{"compound": "Co3Zn", "space_group": "P-6m2", "method": "PET-OMat-S (machine-learned potential)", "volume of the conventional unit cell [Å³]": 46.02, "number of formula units Z": 1}
{"compound": "HfZr3Se8", "space_group": "P-4m2", "method": "GFN1-xTB (tight binding)", "volume of the conventional unit cell [Å³]": 290.7, "number of formula units Z": 1}
{"compound": "CsRbCd2Sb2", "space_group": "P4mm", "method": "PBEsol", "volume of the conventional unit cell [Å³]": 206.4, "number of formula units Z": 1, "volume per atom [Å³]": 34.40}
{"compound": "Cr3FeCo4", "space_group": "P21/m", "method": "MEAM (force field)", "volume of the conventional unit cell [Å³]": 181.7, "number of atoms in the cell": 16, "volume per atom [Å³]": 11.36}
{"compound": "NbPtAl2", "space_group": "Cmmm", "method": "r2SCAN", "volume of the conventional unit cell (8 atoms) [Å³]": 124.2}
{"compound": "LiLu2Te3", "space_group": "C2/m", "method": "r2SCAN+rVV10", "volume of the conventional unit cell [Å³]": 647.3, "number of atoms in the cell": 24, "volume per atom [Å³]": 26.97}
{"compound": "In2SeS", "space_group": "R-3m", "method": "r2SCAN", "volume of the conventional unit cell (hexagonal axes) [Å³]": 285.0, "number of formula units Z": 3}
{"compound": "CdZn4O5", "space_group": "I4/mmm", "method": "PET-OMAD-S (machine-learned potential)", "volume of the conventional unit cell (20 atoms) [Å³]": 209.9}
{"compound": "HfWO4", "space_group": "I41md", "method": "SOGGA", "volume of the conventional unit cell (24 atoms) [Å³]": 280.6}
{"compound": "NaNi2InTe2", "space_group": "P63/mmc", "method": "r2SCAN", "volume of the conventional unit cell (12 atoms) [Å³]": 259.1}
{"compound": "SrNiO3", "space_group": "Pm-3m", "method": "TM", "volume of the conventional unit cell (5 atoms) [Å³]": 55.30}
{"compound": "double perovskite tricalcium tungstate", "method": "r2SCANh", "volume of the conventional unit cell [Å³]": 255.4, "number of formula units Z": 2}
{"compound": "YIrO4", "space_group": "P21/c", "method": "r2SCAN", "volume of the conventional unit cell [Å³]": 290.9, "number of formula units Z": 4, "volume per atom [Å³]": 12.12}
{"compound": "ZrMo5", "space_group": "C2/m", "method": "r2SCAN", "volume of the conventional unit cell (Z = 2) [Å³]": 197.6}
{"compound": "LiBiS2", "space_group": "R-3m", "method": "PBE", "volume of the conventional unit cell (hexagonal axes, 12 atoms) [Å³]": 261.2}
{"compound": "HgSb4Te7", "space_group": "P-3m1", "method": "r2SCAN+D4", "volume of the conventional unit cell [Å³]": 385.4, "number of atoms in the cell": 12}
{"compound": "Pd3Bi2Se2", "space_group": "I213", "method": "r2SCAN", "volume of the conventional unit cell (Z = 4) [Å³]": 618.0}
{"compound": "CsCdBiBr6", "space_group": "P312", "method": "PET-OMAD-S (machine-learned potential)", "volume of the conventional unit cell [Å³]": 364.4, "number of formula units Z": 1}
{"compound": "NdIrSi3", "space_group": "I4mm", "method": "PBEsol+U", "volume of the conventional unit cell [Å³]": 173.5, "number of formula units Z": 2}
{"compound": "Cs2Pb2Te3", "space_group": "C2/c", "method": "r2SCAN+rVV10", "volume of the conventional unit cell [Å³]": 1194, "number of atoms in the cell": 28}
{"compound": "BaPbCl4", "space_group": "P4/mmm", "method": "r2SCANh", "volume of the conventional unit cell (Z = 1) [Å³]": 183.4, "volume per atom [Å³]": 30.56}
{"compound": "Hf3NbCN3", "space_group": "Pm-3m", "method": "SOGGA", "volume of the conventional unit cell [Å³]": 90.04, "number of formula units Z": 1}
{"compound": "ilmenite cadmium metastannate", "space_group": "R-3", "method": "r2SCAN+U", "volume of the conventional unit cell (hexagonal axes) [Å³]": 390.0, "number of formula units Z": 6}
{"compound": "LaAg2Al3", "space_group": "P6/mmm", "method": "HSE12s", "volume of the conventional unit cell (Z = 1) [Å³]": 120.2, "volume per atom [Å³]": 20.03}
{"compound": "Li2RbPSe2S2", "space_group": "Fmm2", "method": "r2SCAN", "volume of the conventional unit cell [Å³]": 775.8, "number of formula units Z": 4}
{"compound": "PbNb2O6", "space_group": "C2/m", "method": "PBEsol", "volume of the conventional unit cell [Å³]": 264.4, "number of atoms in the cell": 18}
{"compound": "TaAlSi", "space_group": "P3212", "method": "MS-B86bl", "volume of the conventional unit cell (9 atoms) [Å³]": 139.1}
{"compound": "scandium aluminate", "space_group": "Cm", "method": "PBE", "volume of the conventional unit cell [Å³]": 229.4, "number of atoms in the cell": 20, "volume per atom [Å³]": 11.47}
{"compound": "NbMoCu2Al4", "space_group": "C2", "method": "BEEF-vdW", "volume of the conventional unit cell [Å³]": 718.7, "number of formula units Z": 6}
{"compound": "RbBe2F5", "space_group": "P31m", "method": "PBEsol", "volume of the conventional unit cell [Å³]": 110.5, "number of formula units Z": 1, "volume per atom [Å³]": 13.81}
{"compound": "Nb2CSi", "space_group": "Pmmn", "method": "PET-OMat-S (machine-learned potential)", "volume of the conventional unit cell [Å³]": 115.3, "number of formula units Z": 2}
{"compound": "RbF", "space_group": "F-43m", "method": "SevenNet-0 (machine-learned potential)", "volume of the conventional unit cell (8 atoms) [Å³]": 249.6}